Simulation summary

Li4AgI5 [R3m] | HSEsol | unit cell volume (hexagonal axes): 968.7 Å³ | number of atoms in the cell: 30
FeCoGa [I4mm, No. 107] | r2SCAN (remark: doubtful) | unit cell volume: 72.99 Å³ | number of formula units Z: 2 | volume per atom: 12.17 Å³